Computed values

DFT (r2SCAN) predicts that monoclinic lanthanum platinum phosphide (La2Pt6P) [C2/m, no. 12] has an E_hull of 113 meV per atom, a cohesive energy Ec of 6.04 eV/atom, an electronic DOS g(EF) of 0.32 per eV per atom, a bare Sommerfeld coefficient of 6.75 mJ/(mol K²), a density ρ of 14.62 g cm⁻³ and a DFT+SOC formation energy of -0.964 eV/atom.

r²SCAN+rVV10 predicts that BaAu2BiP [P21/m] has an E_hull of 25 meV per atom, a cohesive energy Ec of 3.79 eV/atom, an electronic DOS g(EF) of 0.18 per eV per atom, a bare Sommerfeld coefficient of 2.05 mJ/(mol K²), a density ρ of 9.89 g cm⁻³ and a DFT+SOC formation energy of -0.594 eV/atom.